Calculated properties

SnMnMo2N (#123); DFT (r2SCAN); per-atom electron population of the occupied Mo(4d) states: 5.2; molybdenum 4d band centre (filled states only, Fermi level at zero): -2.77 eV; per-atom electron population of the occupied Mn(3d) states: 5.6; manganese 3d band centre (filled states only, Fermi level at zero): -3.03 eV; per-atom electron population of the occupied Sn(5s) states: 1.3; tin 5s band centre (filled states only, Fermi level at zero): -9.02 eV
Ga2Pt4U3 (#12); DFT (r2SCAN); per-atom electron population of the occupied Ga(4s) states: 1.1; gallium 4s band centre (filled states only, Fermi level at zero): -6.84 eV; per-atom electron population of the occupied Ga(4p) states: 2.0; gallium 4p band centre (filled states only, Fermi level at zero): -3.12 eV
Tl2CsBrF2 (#11); r2SCAN+rVV10; per-atom electron population of the occupied Cs(5p) states: 5.9; band center ε_5p − E_VBM of occupied Cs states: -6.45 eV; per-atom electron population of the occupied Tl(6s) states: 1.7; band center ε_6s − E_VBM of occupied Tl states: -2.98 eV; per-atom electron population of the occupied Tl(6p) states: 0.7; band center ε_6p − E_VBM of occupied Tl states: -2.41 eV
Zn7Ag3 (#12); DFT (r2SCAN); per-atom electron population of the occupied Ag(4d) states: 9.8; silver 4d band centre (filled states only, Fermi level at zero): -5.72 eV; per-atom electron population of the occupied Zn(3d) states: 10; zinc 3d band centre (filled states only, Fermi level at zero): -8.02 eV
PtNiSc2 (#38); DFT (r2SCAN); per-atom electron population of the occupied Sc(3d) states: 1.8; scandium 3d band centre (filled states only, Fermi level at zero): -2.23 eV; per-atom electron population of the occupied Ni(3d) states: 8.9; nickel 3d band centre (filled states only, Fermi level at zero): -1.69 eV; per-atom electron population of the occupied Pt(5d) states: 9.0; platinum 5d band centre (filled states only, Fermi level at zero): -3.94 eV
Co4ScGe6 (#121); DFT (r2SCAN); per-atom electron population of the occupied Ge(4p) states: 2.8; germanium 4p band centre (filled states only, Fermi level at zero): -4.25 eV
CuBa2Si2O7 (#113); DFT (r2SCAN); per-atom electron population of the occupied O(2p) states: 5.3; band center ε_2p − E_VBM of occupied O states: -2.90 eV
Ho(SeO3)Cl (Pnma); DFT (r2SCAN); per-atom electron population of the occupied O(2p) states: 4.9; band center ε_2p − E_VBM of occupied O states: -2.41 eV
K2SrNp2O7 (I4/mmm); r2SCAN+U; per-atom electron population of the occupied O(2p) states: 4.8; band center ε_2p − E_VBM of occupied O states: -3.38 eV
USr2Rb3S6 (#12); r2SCAN+rVV10; per-atom electron population of the occupied Rb(4p) states: 6.0; band center ε_4p − E_VBM of occupied Rb states: -10.49 eV; per-atom electron population of the occupied U(6d) states: 2.7; per-atom electron population of the occupied U(5f) states: 2.8; band center ε_5f − E_VBM of occupied U states: -0.81 eV; per-atom electron population of the occupied S(3p) states: 5.0
InMgBiBr6 (#163); r2SCAN+rVV10; per-atom electron population of the occupied Br(4p) states: 5.5; band center ε_4p − E_VBM of occupied Br states: -2.54 eV
C8H3Cl3N2O2 (#2); r2SCAN+rVV10; per-atom electron population of the occupied C(2p) states: 2.4; band center ε_2p − E_VBM of occupied C states: -5.62 eV; per-atom electron population of the occupied H(1s) states: 0.5; band center ε_1s − E_VBM of occupied H states: -8.04 eV; per-atom electron population of the occupied O(2p) states: 4.7; band center ε_2p − E_VBM of occupied O states: -4.14 eV
La6RuPdPt2 (R3); DFT (r2SCAN); per-atom electron population of the occupied La(5d) states: 2.0; lanthanum 5d band centre (filled states only, Fermi level at zero): -2.06 eV; per-atom electron population of the occupied La(4f) states: 0.2; lanthanum 4f band centre (filled states only, Fermi level at zero): -2.17 eV; per-atom electron population of the occupied Ru(4d) states: 7.4; ruthenium 4d band centre (filled states only, Fermi level at zero): -2.00 eV
Tl4HgBr6 (P4/mnc); r2SCAN+rVV10; per-atom electron population of the occupied Tl(6s) states: 1.9; band center ε_6s − E_VBM of occupied Tl states: -3.63 eV; per-atom electron population of the occupied Tl(6p) states: 0.9; per-atom electron population of the occupied Hg(5d) states: 9.9; band center ε_5d − E_VBM of occupied Hg states: -6.28 eV; per-atom electron population of the occupied Br(4p) states: 5.4
ordered SrSn1.5Ge0.5 (#44); DFT (r2SCAN); per-atom electron population of the occupied Ge(4p) states: 3.1; germanium 4p band centre (filled states only, Fermi level at zero): -2.65 eV
BiTi3Hf (#12); DFT (r2SCAN); per-atom electron population of the occupied Hf(5d) states: 3.1; hafnium 5d band centre (filled states only, Fermi level at zero): -1.62 eV; per-atom electron population of the occupied Ti(3d) states: 2.9; titanium 3d band centre (filled states only, Fermi level at zero): -1.16 eV; per-atom electron population of the occupied Bi(6s) states: 1.6; bismuth 6s band centre (filled states only, Fermi level at zero): -11.67 eV
maximum microcline (AlKSi3O8); DFT (r2SCAN); per-atom electron population of the occupied K(3p) states: 6.0; band center ε_3p − E_VBM of occupied K states: -10.85 eV; per-atom electron population of the occupied Al(3p) states: 0.7; band center ε_3p − E_VBM of occupied Al states: -3.33 eV; per-atom electron population of the occupied Si(3p) states: 0.9; band center ε_3p − E_VBM of occupied Si states: -4.48 eV
CdRbBr2F (#11); r2SCAN+rVV10; per-atom electron population of the occupied Rb(4p) states: 6.0; band center ε_4p − E_VBM of occupied Rb states: -8.44 eV; per-atom electron population of the occupied Cd(4d) states: 10; band center ε_4d − E_VBM of occupied Cd states: -6.75 eV; per-atom electron population of the occupied Br(4p) states: 5.6; band center ε_4p − E_VBM of occupied Br states: -1.32 eV
SnRh5La2B2 (#127); DFT (r2SCAN); per-atom electron population of the occupied La(5d) states: 2.2; lanthanum 5d band centre (filled states only, Fermi level at zero): -3.49 eV; per-atom electron population of the occupied La(4f) states: 0.3; lanthanum 4f band centre (filled states only, Fermi level at zero): -2.53 eV; per-atom electron population of the occupied Rh(4d) states: 8.2; rhodium 4d band centre (filled states only, Fermi level at zero): -2.88 eV
Li2Sn2S3 (C2/m); DFT (r2SCAN); per-atom electron population of the occupied Sn(5s) states: 1.8; band center ε_5s − E_VBM of occupied Sn states: -5.95 eV; per-atom electron population of the occupied Sn(5p) states: 1.7; per-atom electron population of the occupied S(3p) states: 4.9; band center ε_3p − E_VBM of occupied S states: -3.17 eV
MnAsO2At (#11); DFT (r2SCAN); per-atom electron population of the occupied Mn(3d) states: 5.2; band center ε_3d − E_VBM of occupied Mn states: -3.14 eV; per-atom electron population of the occupied As(4s) states: 1.5; band center ε_4s − E_VBM of occupied As states: -8.89 eV; per-atom electron population of the occupied As(4p) states: 1.7; band center ε_4p − E_VBM of occupied As states: -5.49 eV
C8H4Cl2N2S2 (#2); r2SCAN+rVV10; per-atom electron population of the occupied S(3p) states: 3.6; band center ε_3p − E_VBM of occupied S states: -4.45 eV; per-atom electron population of the occupied Cl(3p) states: 5.0; band center ε_3p − E_VBM of occupied Cl states: -4.22 eV
VBaRbS4 (#11); r2SCAN+rVV10; per-atom electron population of the occupied S(3p) states: 4.8; band center ε_3p − E_VBM of occupied S states: -1.79 eV
Ir5Ni4Ta4 (#87); DFT (r2SCAN); per-atom electron population of the occupied Ta(5d) states: 3.9; tantalum 5d band centre (filled states only, Fermi level at zero): -3.53 eV; per-atom electron population of the occupied Ni(3d) states: 8.8; nickel 3d band centre (filled states only, Fermi level at zero): -2.00 eV; per-atom electron population of the occupied Ir(5d) states: 7.9; iridium 5d band centre (filled states only, Fermi level at zero): -3.72 eV
Al3Cu2NiZr2Hf (#38); DFT (r2SCAN); per-atom electron population of the occupied Cu(3d) states: 9.6; copper 3d band centre (filled states only, Fermi level at zero): -3.60 eV; per-atom electron population of the occupied Al(3p) states: 2.5; aluminum 3p band centre (filled states only, Fermi level at zero): -2.99 eV
C8H10N2OS (#2); r2SCAN+rVV10; per-atom electron population of the occupied C(2p) states: 2.7; band center ε_2p − E_VBM of occupied C states: -5.31 eV; per-atom electron population of the occupied H(1s) states: 0.6; band center ε_1s − E_VBM of occupied H states: -6.43 eV; per-atom electron population of the occupied O(2p) states: 4.2; band center ε_2p − E_VBM of occupied O states: -4.89 eV
TaAlBaO5 (#15); DFT (r2SCAN); per-atom electron population of the occupied Ba(5p) states: 5.9; band center ε_5p − E_VBM of occupied Ba states: -9.83 eV; per-atom electron population of the occupied Al(3p) states: 0.7; band center ε_3p − E_VBM of occupied Al states: -3.06 eV; per-atom electron population of the occupied Ta(5d) states: 2.3; band center ε_5d − E_VBM of occupied Ta states: -3.48 eV
NbHfLaN3 (#11); DFT (r2SCAN); per-atom electron population of the occupied La(5d) states: 1.6; lanthanum 5d band centre (filled states only, Fermi level at zero): -3.45 eV; per-atom electron population of the occupied La(4f) states: 0.3; lanthanum 4f band centre (filled states only, Fermi level at zero): -2.49 eV; per-atom electron population of the occupied Hf(5d) states: 2.1; hafnium 5d band centre (filled states only, Fermi level at zero): -3.74 eV
Rh2SrB2N (#139); DFT (r2SCAN); per-atom electron population of the occupied Rh(4d) states: 8.3; rhodium 4d band centre (filled states only, Fermi level at zero): -2.38 eV; per-atom electron population of the occupied B(2p) states: 2.1; boron 2p band centre (filled states only, Fermi level at zero): -4.52 eV; per-atom electron population of the occupied N(2p) states: 4.3; nitrogen 2p band centre (filled states only, Fermi level at zero): -5.19 eV
AuYSrSe2S (#63); DFT (r2SCAN); per-atom electron population of the occupied Y(4d) states: 1.9; per-atom electron population of the occupied Au(5d) states: 9.6; band center ε_5d − E_VBM of occupied Au states: -3.95 eV; per-atom electron population of the occupied Se(4p) states: 4.9; band center ε_4p − E_VBM of occupied Se states: -2.51 eV; per-atom electron population of the occupied S(3p) states: 5.0
InMnMoC (#164); DFT (r2SCAN); per-atom electron population of the occupied In(5p) states: 2.2; indium 5p band centre (filled states only, Fermi level at zero): -3.98 eV; per-atom electron population of the occupied C(2p) states: 3.2; carbon 2p band centre (filled states only, Fermi level at zero): -5.50 eV
Ba3BiRu2O9 (C2/c); DFT (r2SCAN); per-atom electron population of the occupied Ba(5p) states: 5.9; band center ε_5p − E_VBM of occupied Ba states: -12.15 eV; per-atom electron population of the occupied Bi(6s) states: 1.7; band center ε_6s − E_VBM of occupied Bi states: -8.49 eV; per-atom electron population of the occupied Bi(6p) states: 1.2; band center ε_6p − E_VBM of occupied Bi states: -5.33 eV